Formula & Symmetry & Method & Remark & Result \\
\hline
CuAu-ordered Ga2SbAs & P-4m2 & vdW-DF-cx & - & cell volume V (4 atoms) 105.8 Å³ \\
NaCl2 & I4/mmm & r2SCAN+D3(BJ)-ATM & - & cell volume V 318.0 Å³; number of formula units Z 4 \\
Hg$_3$Cd$_5$S$_7$Se & P3m1 & Stillinger-Weber (force field) & - & cell volume V 404.7 Å³; number of formula units Z 1 \\
TiWPtAl$_5$ & Pmm2 & r2SCAN & - & cell volume V (8 atoms) 120.8 Å³ \\
MgZn$_5$S$_3$Se$_3$ & P3m1 & PET-MAD-S 1.6+D3(BJ) (machine-learned potential) & - & cell volume V (12 atoms) 256.1 Å³; volume per atom 21.34 Å³ \\
YScCS & R3m & PBEsol & - & cell volume V (hexagonal axes, 12 atoms) 198.5 Å³ \\
CaSnN2 & #122 & PET-OMat-S (machine-learned potential) & doubtful: it relaxed to a cell whose proportions differ from the given one's by over 8% & cell volume V 265.6 Å³; number of formula units Z 4; volume per atom 16.60 Å³ \\
CsNaSeF6 & #149 & LDA & - & cell volume V 170.1 Å³; number of atoms in the cell 9; volume per atom 18.90 Å³ \\
CoPdCuIn & F-43m & LDA & - & cell volume V 215.4 Å³; number of atoms in the cell 16 \\
TaRuNiCu & Pmmm & MS0 & - & cell volume V (4 atoms) 51.91 Å³; volume per atom 12.98 Å³ \\
cobalt phosphosulfide (CoPS) & P2$_1$3 & HSEsol & - & cell volume V 151.8 Å³; number of formula units Z 4 \\
WSi$_2$O$_7$ & P4bm & r2SCAN+rVV10 & - & cell volume V 592.8 Å³; number of atoms in the cell 40 \\
VCl3 & P-1 & r2SCAN+U & - & cell volume V 197.4 Å³; number of formula units Z 2 \\
BaBiSbO$_6$ & P312 & PET-OMat-S (machine-learned potential) & - & cell volume V 156.2 Å³; number of atoms in the cell 9 \\
Bi$_3$TeS$_2$ & P$\bar{3}$m1 & r2SCAN+D4 & - & cell volume V 361.4 Å³; number of atoms in the cell 12 \\
CoFe$_7$N$_2$ & P4/mmm & PBE & - & cell volume V 107.7 Å³; number of atoms in the cell 10 \\
ScTi$_2$Se$_6$ & P$\bar{3}$1m & r2SCAN+rVV10 & - & cell volume V 204.2 Å³; number of formula units Z 1 \\
Li$_4$Pd$_2$SiAs & P$\bar{4}$m2 & r2SCAN & - & cell volume V (Z = 1) 107.0 Å³ \\
SrInPbH & P6$_3$mc & r2SCAN & - & cell volume V 215.3 Å³; number of formula units Z 2; volume per atom 26.91 Å³ \\
KNbSe2 & P63/mmc & r2SCAN+rVV10 & - & cell volume V (Z = 2) 180.7 Å³ \\
Mg$_3$HfTi$_2$Pd$_6$ & Cmmm & r2SCAN & - & cell volume V (Z = 2) 395.6 Å³ \\
ScGaWO$_6$ & P$\bar{3}$1c & PET-OMat-S+D3(BJ) (machine-learned potential) & - & cell volume V 204.9 Å³; number of atoms in the cell 18 \\
Pt$_6$CuSb & Fm$\bar{3}$m & HSE06 & - & cell volume V 491.8 Å³; number of atoms in the cell 32 \\
Rb2ZrSb2 & Ibam & HSE06 & - & cell volume V (Z = 4) 881.1 Å³ \\